{"formula": "Al2GaAsSb2", "sg": "No. 156", "xc": "MS2", "unit cell volume [Å³]": 160.9, "number of atoms in the cell": 6, "volume per atom [Å³]": 26.82}
{"formula": "sodium lutetium sulfide (NaLuS2)", "sg": "No. 166", "xc": "rVV10", "unit cell volume (hexagonal axes) [Å³]": 262.3, "number of atoms in the cell": 12, "volume per atom [Å³]": 21.86}
{"formula": "WO3", "sg": "P-421m", "xc": "SevenNet-0 (machine-learned potential)", "unit cell volume (16 atoms) [Å³]": 231.3, "volume per atom [Å³]": 14.46}
{"formula": "Lu2AsTe", "sg": "No. 164", "xc": "DFT-PBEsol", "unit cell volume [Å³]": 390.4, "number of formula units Z": 4}
{"formula": "Cs2SrMgBi2", "sg": "P-4m2", "xc": "HSE12", "unit cell volume [Å³]": 265.6, "number of atoms in the cell": 6, "volume per atom [Å³]": 44.27}
{"formula": "Hf3Si5C8", "sg": "No. 81", "xc": "DFT (r2SCAN)", "unit cell volume (Z = 1) [Å³]": 196.3, "volume per atom [Å³]": 12.27}
{"formula": "K3TaNb2O9", "sg": "Cm", "xc": "DFT (r2SCAN)", "unit cell volume (30 atoms) [Å³]": 393.1}
{"formula": "C4H9Cl2F3O3PSeSb", "sg": "No. 14", "xc": "HSE06+D3(BJ)", "unit cell volume (Z = 4) [Å³]": 1359}